Compound	Space group	Case	Theory	Remark	Result
tetragonal K$_{2}$TeO$_{4}$	I$\bar{4}$2m	-	PBEsol	-	polycrystalline shear modulus in the Voigt-Reuss-Hill approximation 3.75 GPa; modulus of elasticity (Hill average) 10.52 GPa; elastic stiffness coefficient c$_{11}$ 28.02 GPa; elastic stiffness coefficient c$_{12}$ 17.31 GPa; elastic stiffness coefficient c$_{13}$ 15.05 GPa
trigonal PoBiBr	P3m1	-	vdW-DF-cx	-	polycrystalline shear modulus in the Voigt-Reuss-Hill approximation 16.40 GPa; modulus of elasticity (Hill average) 42.18 GPa; elastic stiffness coefficient c$_{11}$ 60.40 GPa; elastic stiffness coefficient c$_{12}$ 18.53 GPa; elastic stiffness coefficient c$_{13}$ 24.18 GPa
tetragonal In$_{3}$BP$_{4}$	P$\bar{4}$m2	-	PBEsol	-	polycrystalline shear modulus in the Voigt-Reuss-Hill approximation 36.80 GPa; modulus of elasticity (Hill average) 95.70 GPa; elastic stiffness coefficient c$_{11}$ 129.8 GPa; elastic stiffness coefficient c$_{12}$ 39.28 GPa; elastic stiffness coefficient c$_{13}$ 62.55 GPa
rhombohedral PtRbCsH$_{2}$	R3m	-	SevenNet-l3i5 (machine-learned potential)	doubtful: it relaxed to a cell whose proportions differ from the given one's by over 8%	polycrystalline shear modulus in the Voigt-Reuss-Hill approximation 5.25 GPa; modulus of elasticity (Hill average) 13.86 GPa; elastic stiffness coefficient c$_{11}$ 15.81 GPa; elastic stiffness coefficient c$_{12}$ 7.95 GPa; elastic stiffness coefficient c$_{13}$ 10.65 GPa; elastic stiffness coefficient c$_{33}$ 35.06 GPa
tetragonal Mo$_{3}$Ti$_{5}$	P4/mmm	-	PET-MAD-S 1.6 (machine-learned potential)	-	polycrystalline shear modulus in the Voigt-Reuss-Hill approximation 21.35 GPa; modulus of elasticity (Hill average) 60.88 GPa; elastic stiffness coefficient c$_{11}$ 191.3 GPa; elastic stiffness coefficient c$_{12}$ 137.9 GPa; elastic stiffness coefficient c$_{13}$ 105.4 GPa; elastic stiffness coefficient c$_{33}$ 162.1 GPa
tetragonal ordered AlP$_{0.4}$As$_{0.4}$Sb$_{0.2}$	I$\bar{4}$m2	-	PBEsol	-	polycrystalline shear modulus in the Voigt-Reuss-Hill approximation 38.52 GPa; modulus of elasticity (Hill average) 98.29 GPa; elastic stiffness coefficient c$_{11}$ 133.7 GPa; elastic stiffness coefficient c$_{12}$ 31.64 GPa; elastic stiffness coefficient c$_{13}$ 55.58 GPa
tetragonal SnMgCs$_{2}$Te$_{4}$	I$\bar{4}$2m	-	PET-MAD-S 1.6+D3(BJ) (machine-learned potential)	-	polycrystalline shear modulus in the Voigt-Reuss-Hill approximation 10.57 GPa; modulus of elasticity (Hill average) 26.59 GPa; elastic stiffness coefficient c$_{11}$ 31.43 GPa; elastic stiffness coefficient c$_{12}$ 11.43 GPa; elastic stiffness coefficient c$_{13}$ 8.09 GPa; elastic stiffness coefficient c$_{33}$ 48.70 GPa
tetragonal ordered ZrAuAl$_{0.5}$Ga$_{0.5}$	P$\bar{4}$m2	-	N12	-	polycrystalline shear modulus in the Voigt-Reuss-Hill approximation 49.78 GPa; modulus of elasticity (Hill average) 131.8 GPa; E$_{mix}$ (ref. ZrAuGa and ZrAuAl, both F$\bar{4}$3m) 0.168 meV/atom; isotropic Poisson ratio (VRH) 0.323; aggregate compressional wave velocity V$_{P}$ 4.545 km s⁻¹; aggregate shear-wave velocity V$_{S}$ 2.323 km s⁻¹
Ti2RuAl	Immm	-	MACE-MPA-0 (machine-learned potential)	-	polycrystalline shear modulus in the Voigt-Reuss-Hill approximation 71.95 GPa; modulus of elasticity (Hill average) 187.2 GPa; isotropic Poisson ratio (VRH) 0.301; aggregate compressional wave velocity V$_{P}$ 6.473 km s⁻¹; aggregate shear-wave velocity V$_{S}$ 3.453 km s⁻¹; elastic-constant Debye temperature T$_{D}$ 461.7 K
monoclinic ordered Ga$_{0.25}$Al$_{0.75}$Sb	Pm	-	PET-OMAD-S (machine-learned potential)	-	polycrystalline shear modulus in the Voigt-Reuss-Hill approximation 26.46 GPa; modulus of elasticity (Hill average) 67.51 GPa; isotropic Poisson ratio (VRH) 0.276; empirically predicted hardness H$_{V}$ 3.995 GPa; aggregate compressional wave velocity V$_{P}$ 4.325 km s⁻¹; aggregate shear-wave velocity V$_{S}$ 2.407 km s⁻¹
tetragonal Pd$_{3}$Co	P4/nmm	at the lattice parameters of CoNi$_{3}$	PET-OMat-S (machine-learned potential)	-	polycrystalline shear modulus in the Voigt-Reuss-Hill approximation 183.2 GPa; modulus of elasticity (Hill average) 502.3 GPa; elastic stiffness coefficient c$_{11}$ 1005 GPa; elastic stiffness coefficient c$_{12}$ 370.8 GPa; elastic stiffness coefficient c$_{13}$ 579.9 GPa; elastic stiffness coefficient c$_{33}$ 773.1 GPa
trigonal Ir$_{2}$PtSi$_{2}$	P$\bar{3}$m1	-	PET-OMat-S (machine-learned potential)	-	polycrystalline shear modulus in the Voigt-Reuss-Hill approximation 43.47 GPa; modulus of elasticity (Hill average) 121.9 GPa; elastic stiffness coefficient c$_{11}$ 323.0 GPa; elastic stiffness coefficient c$_{12}$ 212.4 GPa; elastic stiffness coefficient c$_{13}$ 179.2 GPa; elastic stiffness coefficient c$_{33}$ 197.3 GPa
ScRuCoP2	I-4m2	-	PET-OMat-S (machine-learned potential)	-	polycrystalline shear modulus in the Voigt-Reuss-Hill approximation 83.97 GPa; modulus of elasticity (Hill average) 217.6 GPa; elastic stiffness coefficient c$_{11}$ 285.6 GPa; elastic stiffness coefficient c$_{12}$ 130.4 GPa; elastic stiffness coefficient c$_{13}$ 114.3 GPa; elastic stiffness coefficient c$_{33}$ 310.5 GPa
NiGe4	P3121	-	SevenNet-l3i5 (machine-learned potential)	-	polycrystalline shear modulus in the Voigt-Reuss-Hill approximation 19.22 GPa; modulus of elasticity (Hill average) 53.61 GPa; elastic stiffness coefficient c$_{11}$ 106.1 GPa; elastic stiffness coefficient c$_{12}$ 67.87 GPa; elastic stiffness coefficient c$_{13}$ 74.31 GPa; elastic stiffness coefficient c$_{33}$ 125.0 GPa
Zn2Ni12CuAg	Cmmm	-	SevenNet-0 (machine-learned potential)	-	polycrystalline shear modulus in the Voigt-Reuss-Hill approximation 56.38 GPa; modulus of elasticity (Hill average) 153.1 GPa; isotropic Poisson ratio (VRH) 0.358; aggregate compressional wave velocity V$_{P}$ 5.303 km s⁻¹; aggregate shear-wave velocity V$_{S}$ 2.497 km s⁻¹; elastic-constant Debye temperature T$_{D}$ 370.1 K
rhombohedral InTiCl$_{6}$	R$\bar{3}$	-	SevenNet-l3i5 (machine-learned potential)	-	polycrystalline shear modulus in the Voigt-Reuss-Hill approximation 15.40 GPa; modulus of elasticity (Hill average) 36.09 GPa; isotropic Poisson ratio (VRH) 0.172; aggregate compressional wave velocity V$_{P}$ 3.532 km s⁻¹; aggregate shear-wave velocity V$_{S}$ 2.223 km s⁻¹; elastic-constant Debye temperature T$_{D}$ 249.1 K